First-principles data

Br2I3Mn2Rb (C2); r²SCAN; unit cell volume: 656.6 Å³; number of atoms in the cell: 16
Pb3Sc5 (P63/mcm); LAK; unit-cell volume: 403.0 Å³; number of atoms in the cell: 16; volume per atom: 25.19 Å³
AlMn3Zr2 (R-3m); r²SCAN; cell volume V (hexagonal axes): 304.9 Å³; number of atoms in the cell: 18; volume per atom: 16.94 Å³
Hg6S7Zn (I-4m2); LDA; cell volume V: 668.1 Å³; number of formula units Z: 2
C5HfTa4 (C2/m); PET-OMAD-S (machine-learned potential); unit cell volume: 223.1 Å³; number of atoms in the cell: 20
CuGa3Zr2 (Fmmm); r²SCAN; unit-cell volume: 810.2 Å³; number of atoms in the cell: 48; volume per atom: 16.88 Å³
GeHfSe (P4/nmm); LDA; unit cell volume (Z = 2): 107.0 Å³; volume per atom: 17.84 Å³
Be12Mn (I4/mmm); SevenNet-0 (machine-learned potential); volume of the unit cell (Z = 2): 209.9 Å³